[r2SCAN+rVV10] C24H30Cl4N4O2 in P-1, no. 2: 2p orbital population per N atom (occupied states) = 3.4, barycentre of the filled part of the N 2p band referenced to the valence band edge Ev = -7.19 eV, 3p orbital population per Cl atom (occupied states) = 5.7, barycentre of the filled part of the Cl 3p band referenced to the valence band edge Ev = -0.88 eV
[r2SCAN+rVV10] Rb3NaAu2As2 in Pm, no. 6: 4p orbital population per Rb atom (occupied states) = 6.0, barycentre of the filled part of the Rb 4p band referenced to the valence band edge Ev = -11.98 eV, 5d orbital population per Au atom (occupied states) = 9.7, barycentre of the filled part of the Au 5d band referenced to the valence band edge Ev = -3.80 eV, 4s orbital population per As atom (occupied states) = 1.8, barycentre of the filled part of the As 4s band referenced to the valence band edge Ev = -9.89 eV